DFT results

Q: What does r²SCAN give for Cs5GdO4 [Pmmn]?
A: The unit-cell volume (Z = 2) is 583.0 Å³ and the volume per atom is 29.15 Å³.

Task: estimate the GFN1-xTB (tight binding) result for hexagonal diamond Sn [P63/mmc].
Answer: cell volume 138.1 Å³ and number of atoms in the cell 4

Q: What does PBEsol give for V2Mo [I4/mmm]?
A: The unit cell volume (6 atoms) is 81.84 Å³.

Task: estimate the r²SCAN result for NbFeB [P-62m].
Answer: conventional cell volume 100.1 Å³ and number of atoms in the cell 9